DFT results

r2SCAN+U gives MgNiMnO(PO<sub>4</sub>)<sub>2</sub> in Pnma a magnetic moment of 1.00 μB per formula unit.